Simulation summary

TaTiO4 (space group Cmmm) | DFT-PBE | unit-cell volume (Z = 2) 137.5 Å³